Simulation summary

- BaLaMnN4 [P21/m]: r2SCAN shear elastic modulus 27.3 GPa, Young's modulus of elasticity 72.3 GPa, Poisson ratio 0.33, ρ_calc 5.44 g/cm³, inverse volume compressibility 67.5 GPa, A^U 0.64
- NaTi3Ru3AlTe [I-4m2]: r2SCAN shear elastic modulus 53 GPa, Young's modulus of elasticity 133 GPa
- Fe2TiSi [Fm-3m]: r2SCAN shear elastic modulus 171 GPa, Young's modulus of elasticity 419 GPa
- CoNiCuGe2 [Pmma]: r2SCAN shear elastic modulus 81.3 GPa, Young's modulus of elasticity 208 GPa, Poisson ratio 0.28, ρ_calc 8.52 g/cm³, inverse volume compressibility 155 GPa, A^U 0.19
- Sc6N5 [C2/m]: r2SCAN shear elastic modulus 137 GPa, Young's modulus of elasticity 325 GPa, Poisson ratio 0.19, ρ_calc 4.09 g/cm³, inverse volume compressibility 175 GPa, A^U 0.03
- BaCr6S8 [R-3]: r2SCAN shear elastic modulus 32.5 GPa, Young's modulus of elasticity 81.7 GPa, Poisson ratio 0.26, ρ_calc 3.99 g/cm³, inverse volume compressibility 54.1 GPa, A^U 0.40
- TaNb [P21/m]: r2SCAN shear elastic modulus 48.2 GPa, Young's modulus of elasticity 133 GPa, Poisson ratio 0.38, ρ_calc 12.6 g/cm³, inverse volume compressibility 189 GPa, A^U 0.11
- Hf3B2N2 [R-3m]: r2SCAN shear elastic modulus 199 GPa, Young's modulus of elasticity 478 GPa
- Zr6AlN [R-3]: r2SCAN shear elastic modulus 44.4 GPa, Young's modulus of elasticity 118 GPa, Poisson ratio 0.33, ρ_calc 6.10 g/cm³, inverse volume compressibility 112 GPa, A^U 1.2
- YMgZn3 [Cmcm]: r2SCAN shear elastic modulus 31.3 GPa, Young's modulus of elasticity 81.0 GPa, Poisson ratio 0.29, ρ_calc 5.32 g/cm³, inverse volume compressibility 63.1 GPa
- half-Heusler TiPtSn: r²SCAN+rVV10 shear elastic modulus 64.2 GPa, Young's modulus of elasticity 169 GPa
- TaCl4 [C2/m]: r²SCAN+rVV10 shear elastic modulus 11.2 GPa, Young's modulus of elasticity 28.4 GPa, Poisson ratio 0.26, ρ_calc 4.43 g/cm³, inverse volume compressibility 16.7 GPa, A^U 3.4; vs measured: density = 4.35 g/cm³ (monoclinic)